Computed values

With r2SCAN+rVV10, we obtain for a (011)-oriented surface of Ag4Co3ReTe16 (P-1) a surface energy σ of 0.6 J/m^2.
With r2SCAN50, we obtain for GaAl2BP4 (P3m1) a calculated lowest direct bandgap of 3.809 eV.
With DFT-r2SCAN, we obtain for Rh3Se4 (P-1) an average Bader volume of Rh of 16.0 Å³ and an average Bader volume of Se of 20.4 Å³.
With DFT-r2SCAN, we obtain for CaCd2Cs2S4 (C2/m) (uniaxially strained by +1.2% along [100]) a lowest optical phonon frequency at Γ (imaginary shown as negative) of 40.58 cm⁻¹, an average electronic part of the relative permittivity of 4.232 and a long-wavelength index of refraction (isotropic average) of 2.057.